| crystal | space group | system | method | result |
|---|---|---|---|---|
| CaAl2Te4 | I422 | - | DFT-PBEsol | lowest optical phonon frequency at Γ (imaginary shown as negative) 48.60 cm⁻¹ |
| trigonal lead mercury selenide PbHgSe2 | P3m1, No. 156 | - | PET-MAD-S 1.6 (machine-learned potential) | incompressibility 38 GPa |
| Sr2CaP2 | Cmc21 | at 600 K | r²SCAN+rVV10 | lattice heat conductivity 1.1 W m-1 K-1; κL (isotopically pure) 1.1 W m-1 K-1; polycrystalline lattice thermal conductivity (100 nm grain size) 0.87 W m-1 K-1; thermal diffusivity due to phonons 0.78 mm²/s; volumetric heat capacity at constant volume 1.37 MJ/(m³ K); heat-capacity-weighted anharmonic phonon linewidth as a percentage of frequency 5.1 |
| antiperovskite Co3SnC | - | - | DFT-r2SCAN | density of states at the Fermi level 0.33 per eV per atom |
| rhombohedral zinc nickel palladium oxide Zn7Ni8PdO16 | R-3m, No. 166 | - | r²SCAN+U | largest atomic magnetic moment 1.69 μB; saturation magnetisation μ_0M_s 0.08 T |
| orthorhombic intermetallic Mn3NiPt4 | Cmmm, No. 65 | - | DFT-r2SCAN | volume 14.3 Å^3/atom |
| orthorhombic yttrium gallium sulfide Y3GaS6 | Cmc2_1, No. 36 | Zr replacing Y (Zr(Y)), site 4a at 0 0.1 0 | DD-RSH-CAM | E(+1/0) - E_VBM 2.79 eV; E_CBM - E(+1/0) 0.75 eV; E(0/-1) - E_VBM 2.96 eV; E_CBM - E(0/-1) 0.58 eV |
| monoclinic Ga3AsSe3 | Cm, No. 8 | at 600 K | r²SCAN+rVV10 | lattice heat conductivity 3.6 W m-1 K-1; κL (isotopically pure) 3.6 W m-1 K-1; polycrystalline lattice thermal conductivity (100 nm grain size) 2.6 W m-1 K-1; thermal diffusivity due to phonons 2.1 mm²/s; volumetric heat capacity at constant volume 1.69 MJ/(m³ K); heat-capacity-weighted anharmonic phonon linewidth as a percentage of frequency 2.0 |
| (101) tetragonal barium iron phosphide BaFeP surface | P4/nmm, No. 129 | 10.6 Å film | BEEF-vdW | D(E) averaged from about 0.2 eV below to about 0.2 eV above EF 0.829 states/eV per atom; spin polarization ratio near the Fermi energy -17.53 %; highest spin magnetic moment among all atomic sites 1.144 μB |
| (0001) trigonal barium nickel tantalate surface | P-3m1, No. 164 | outermost layer half a layer of Ni, subsurface Ba | r²SCAN+U | sphere-integrated magnetic moment of the topmost nickel atoms 1.51 μB |
| C12A7 electride (Ca6Al7O16) | - | - | DFT-r2SCAN | incompressibility 105 GPa |
| tetragonal intermetallic Ti2Co3Zn | P4/mmm, No. 123 | - | DFT-r2SCAN | unscreened free-carrier plasma energy ħω_p 3.11 eV; minimum Drude plasma frequency over polarization directions 1.11 eV; lowest-energy plasmon 15.01 eV; solar absorptance αs (opaque) 46 %; daylight transmittance of a 10 nm film 16 %; hyperbolic spectral bandwidth Δ(ħω) 0.00 eV |